DFT results

| crystal | space group | method | result |
|---|---|---|---|
| monoclinic C5H12ClNO | P21/c, No. 14 | r²SCAN+rVV10 shifted to the HSE06 gap | n∞ 1.62; optical permittivity ε_opt 2.62; refractive index n (λ = 589 nm) 1.63; long-wavelength refractive-index anisotropy 0.057; Δn at 589 nm 0.061; Abbe number Vd 63 |
| K2Na2Sm4Nb2O13 | C2/c | r²SCAN shifted to the HSE06 gap | n∞ 1.88; optical permittivity ε_opt 3.55; refractive index n (λ = 589 nm) 1.92; long-wavelength refractive-index anisotropy 0.013; Δn at 589 nm 0.015; Abbe number Vd 39 |
| Sn3As4 | P-43m | r²SCAN+rVV10 shifted to the HSE06 gap | n∞ 3.85; optical permittivity ε_opt 14.8; refractive index n (λ = 589 nm) 5.08; lowest photon energy with direct absorption coefficient α_dir ≥ 1 μm⁻¹ 1.20 eV; calculated blueshift of the absorption onset from the bandgap 0.11 eV; lowest photon energy with direct absorption coefficient α_dir ≥ 10 μm⁻¹ 1.80 eV |
| triclinic MgNiO7P2 | P-1, No. 2 | r²SCAN+U shifted to the HSE06 gap | n∞ 1.66; optical permittivity ε_opt 2.76; refractive index n (λ = 589 nm) 1.68; long-wavelength refractive-index anisotropy 0.028; Δn at 589 nm 0.029; Abbe number Vd 68 |